First-principles data

Al on Zn's site in ZnInAsTe (R3m) was studied in HSE, where its charge-state transition level (0/+1) referenced to the VBM equals 1.01 eV and its charge-state transition level (0/+1) under the CBM equals 0.00 eV.
Within HSE, a defect pair of nitrogen incorporated on the oxygen sublattice and lithium incorporated on the gallium sublattice (N$_\text{O}$–Li$_\text{Ga}$) in beta-Ga$_2$O$_3$ (C2/m) is found to have a charge-state transition level (+2/+3) referenced to the VBM of 1.85 eV, a charge-state transition level (+2/+3) under the CBM of 2.33 eV, a charge-state transition level (+1/+2) referenced to the VBM of 2.02 eV, a charge-state transition level (+1/+2) under the CBM of 2.16 eV, a charge-state transition level (0/+1) referenced to the VBM of 2.28 eV and a charge-state transition level (0/+1) under the CBM of 1.91 eV.